First-principles data

As2Pd7Sc (I4/mmm) by DFT-r2SCAN → electric field gradient V_zz at Sc -0.21 ×10²¹ V/m², asymmetry parameter of the electric field gradient at Sc 0.00, magnitude of e²qQ/h at the Sc site 1.12 MHz, highest Sc NQR frequency 0.239 MHz, electric field gradient V_zz at As 0.61 ×10²¹ V/m², asymmetry parameter of the electric field gradient at As 0.00